First-principles data

At the r2SCAN level, orthorhombic Sn$_{3}$GaCa$_{4}$ (space group No. 25) shows a magnetic moment of 0.00 μB per formula unit.

According to HSE12s, tetragonal Co$_{2}$ZrBa (space group No. 123) (remark: another spin order may be lower) has a magnetic moment per formula unit of 2.35 μB.

According to r²SCAN+U+rVV10, rhombohedral OsTiO$_{3}$ (space group No. 148) has a net moment per formula unit of 0.00 μB.

At the PBEsol level, LiCu2Si (space group Fm-3m) shows a magnetic moment of 0.00 μB/formula unit.

According to r2SCAN, tetragonal TcNbTi (space group No. 107) has a total spin moment of 0.00 μB/formula unit.

According to r2SCAN, α-bismuth(III) arsenate has a total magnetic moment of 0.00 μB per formula unit.

At the r2SCAN level, gersdorffite-P213 (nickel sulfarsenide) shows a total magnetic moment of 0.2 μB/formula unit.

According to r²SCAN+rVV10, monoclinic NbTaSe$_{6}$ (space group No. 11) has a net magnetic moment of 0.00 μB per formula unit.